{"formula": "tetragonal Mg₂NiF₆", "sg": "P4₂/mnm", "xc": "r2SCAN+U", "Mg root mean square displacement (1D RMSD) at 0 K [angstrom]": 0.050, "Ni root mean square displacement (1D RMSD) at 0 K [angstrom]": 0.039, "F root mean square displacement (1D RMSD) at 0 K [angstrom]": 0.059}
{"formula": "hexagonal LiNbO₂", "sg": "P6₃/mmc", "xc": "DFT-r2SCAN", "Li root mean square displacement (1D RMSD) at 0 K [angstrom]": 0.087, "Nb root mean square displacement (1D RMSD) at 0 K [angstrom]": 0.028, "O root mean square displacement (1D RMSD) at 0 K [angstrom]": 0.050}
{"formula": "Ba4SbAsO", "sg": "I4mm", "xc": "r2SCAN+rVV10", "Ba root mean square displacement (1D RMSD) at 0 K [angstrom]": 0.045, "Sb root mean square displacement (1D RMSD) at 0 K [angstrom]": 0.043, "As root mean square displacement (1D RMSD) at 0 K [angstrom]": 0.049, "O root mean square displacement (1D RMSD) at 0 K [angstrom]": 0.065}
{"formula": "orthorhombic Ca₂Cu", "sg": "Pnma", "xc": "r2SCAN+rVV10", "Ca root mean square displacement (1D RMSD) at 0 K [angstrom]": 0.060, "Cu root mean square displacement (1D RMSD) at 0 K [angstrom]": 0.052}
{"formula": "Ba7Cr(BO3)6", "sg": "P-1", "xc": "r2SCAN+U", "Ba root mean square displacement (1D RMSD) at 0 K [angstrom]": 0.039, "Cr root mean square displacement (1D RMSD) at 0 K [angstrom]": 0.038, "B root mean square displacement (1D RMSD) at 0 K [angstrom]": 0.055, "O root mean square displacement (1D RMSD) at 0 K [angstrom]": 0.062}
{"formula": "cubic Sr₁₁In₇", "sg": "Fm-3m", "xc": "DFT-r2SCAN", "Sr root mean square displacement (1D RMSD) at 0 K [angstrom]": 0.052, "In root mean square displacement (1D RMSD) at 0 K [angstrom]": 0.047}
{"formula": "cubic Mg₆FeO₈", "sg": "Fm-3m", "xc": "r2SCAN+U", "Mg root mean square displacement (1D RMSD) at 0 K [angstrom]": 0.048, "Fe root mean square displacement (1D RMSD) at 0 K [angstrom]": 0.033, "O root mean square displacement (1D RMSD) at 0 K [angstrom]": 0.050}
{"formula": "BaMg2V2O8", "sg": "R-3", "xc": "DFT-r2SCAN", "Ba root mean square displacement (1D RMSD) at 0 K [angstrom]": 0.041, "Mg root mean square displacement (1D RMSD) at 0 K [angstrom]": 0.051, "V root mean square displacement (1D RMSD) at 0 K [angstrom]": 0.037, "O root mean square displacement (1D RMSD) at 0 K [angstrom]": 0.059}